r2SCAN+rVV10 run on NaTl₄Cl₅ (No. 12) finished: electron effective mass = 0.41 m_0
r2SCAN+rVV10 run on ZrSnSe₄ (No. 44) finished: electron effective mass = 0.41 m_0
GFN1-xTB (tight binding) run on ST12 Ge, biaxial ε_∥ = +1%, (001) plane finished: electron effective mass = 0.10 m_0; vs experimental value: unstrained Ge (Fd-3m): electron mass 0.08 m_e (smallest effective mass)
r2SCAN+rVV10 run on C4H5CdN2O4P (P21/c) finished: electron effective mass = 5.90 m_0
MGGAC run on Cu₃Al₃SiSe₈ (No. 81) (remark: doubtful) finished: electron effective mass = 0.44 m_0
r2SCAN+U run on CrHfNbO₆ (No. 102) finished: electron effective mass = 1.50 m_0
r2SCAN+rVV10 run on CaLaCuSe3 (Cmcm) finished: electron effective mass = 0.81 m_0
DFT (PBEsol) run on Na₂Al₂SSe₃ (No. 5) finished: electron effective mass = 0.23 m_0
DFT-LDA run on InAl₆Sb₇ (No. 146) (remark: doubtful) finished: electron effective mass = 0.30 m_0
r2SCAN+rVV10 run on CsPtHCl₆ (No. 1) finished: electron effective mass = 2.10 m_0
LDA+U run on Cd₂Zn₂SSe₃ (No. 160) finished: electron effective mass = 0.08 m_0
r2SCAN meta-GGA run on Sr2GeO4 (Ama2) finished: electron effective mass = 0.42 m_0
r2SCAN+rVV10 run on C₄H₁₂N₄O₆ (No. 15) finished: electron effective mass = 5.40 m_0
TM run on BaSrY₂O₅ (No. 2), P1̄ chemical order, 100% hetero-pairs finished: electron effective mass = 0.76 m_0
rev-vdW-DF2 run on Ge4Se3Te (Pm), +1.6% uniaxial strain along [010] (remark: doubtful) finished: electron effective mass = 0.24 m_0
optB88-vdW run on C₂₈H₁₀F₈Se₄ (No. 14) (remark: doubtful: the result may owe much to the strain of another method's geometry) finished: electron effective mass = 4.68 m_0
HSE06 hybrid DFT run on Hg₃Mg₆SeS₅Te₃ (No. 157) finished: electron effective mass = 0.15 m_0
r2SCAN+U+rVV10 run on HgTiI₃ (No. 188) finished: electron effective mass = 3.60 m_0
r2SCAN+rVV10 run on FrGdTe₄ (No. 125) finished: electron effective mass = 0.75 m_0
DFT-LDA run on K2SeSO5 (P1) (remark: doubtful) finished: electron effective mass = 3.19 m_0
r2SCAN+rVV10 run on CsRbTlSb (No. 44) finished: electron effective mass = 0.72 m_0
r2SCAN meta-GGA run on BeGa₂Te₄ (No. 82), biaxial ε_∥ = +2%, (001) plane finished: electron effective mass = 0.47 m_0
DFT (PBEsol) run on NaCa₄B₃N₆ (No. 229) finished: electron effective mass = 0.40 m_0
r2SCAN+U run on Sr4FeRuO8 (Cmmm) finished: electron effective mass = 2.40 m_0
r2SCAN+rVV10 run on SiH₂Cl₆ (No. 15) finished: electron effective mass = 0.80 m_0
r2SCAN+U run on CoFeO(BO₃) warwickite finished: electron effective mass = 5.20 m_0
r2SCAN+U run on clinopyroxene CaMnGe₂O₆ finished: electron effective mass = 0.40 m_0
r2SCAN meta-GGA run on CaAg₂F₄ (No. 65) finished: electron effective mass = 0.53 m_0
r2SCAN+U run on CoMn2O4 (I41/amd) finished: electron effective mass = 1.20 m_0
r2SCAN meta-GGA run on PaMo₂O₈ (No. 8) finished: electron effective mass = 3.10 m_0
r2SCAN+D3(BJ) run on BaIn2O4 (R-3m), on the lattice of BaBi2O4 finished: electron effective mass = 0.36 m_0
r2SCAN meta-GGA run on K₂H₂Te (No. 15) (remark: doubtful) finished: electron effective mass = 0.50 m_0